First-principles data

We ran r2SCAN+D3(BJ) on MoHfS₄ (space group Pm) and found that its mean distance d_avg of the 6 nearest atoms from the Hf site is 2.526 Å.